Compound	Space group	System	Functional	Remark	Substitution energy [eV]
HfTi2In	P4/mmm	Pb substituting for In, 1 in 8	r2SCAN+rVV10	-	0.35
HfPt3Se5Te3	P3m1	Sb_{Se} defect (site 4 of 5), substituted fraction x = 1/15	PET-OMat-S (machine-learned potential)	doubtful: it includes the strain energy of another functional's geometry	0.15